DFT results

Within r2SCAN+rVV10, monoclinic C11H11FO2 (P21) is found to have a stiffness coefficient c11 of 22.0 GPa, a stiffness coefficient c12 of 8.0 GPa, a stiffness coefficient c13 of 10.0 GPa, a stiffness coefficient c22 of 15.1 GPa, a stiffness coefficient c23 of 10.6 GPa and a stiffness coefficient c33 of 23.7 GPa.
Within r2SCAN+U, tetragonal Han purple (I4/mmm) is found to have a magnetization M of 0.00 μB per atom.